First-principles data

In1 Nb12 Pt3 (No. 47) by r2SCAN => theoretical band gap including spin-orbit coupling 0.00 eV
C2 In1 S1 Ta4 (No. 187) by r2SCAN => theoretical band gap including spin-orbit coupling 0.00 eV
Pd2 Sb1 Sr2 (No. 15) by r²SCAN+rVV10 => theoretical band gap including spin-orbit coupling 0.00 eV
Am1 Co2 O8 Sr3 (No. 1) by r²SCAN+U => theoretical band gap including spin-orbit coupling 0.00 eV
Fe1 Hf3 (No. 71) by r2SCAN => theoretical band gap including spin-orbit coupling 0.00 eV
H4 Li1 Ta1 (No. 123) by r2SCAN => theoretical band gap including spin-orbit coupling 0.00 eV
As1 Ge1 Te3 (No. 11) by HSE06 => theoretical band gap including spin-orbit coupling 0.00 eV
Heusler ScCo2Sn by r2SCAN => theoretical band gap including spin-orbit coupling 0.00 eV